DFT results

Be3ZnSe4 in P-43m, cubic, P = 7.5 GPa | PET-OMat-S (machine-learned potential) | softest optical mode frequency at q = 0 (negative if unstable): 91.30 cm⁻¹